{"formula": "NbRh", "sg": "P4/mmm", "case": "-0.8% biaxial strain in the (100) plane", "xc": "PBEsol+DMFT", "electronic heat capacity coefficient [mJ/(mol K²)]": 4.280}
{"formula": "Co₂AlSi₂", "sg": "C2/m", "xc": "PBEsol+DMFT", "electronic heat capacity coefficient [mJ/(mol K²)]": 3.870}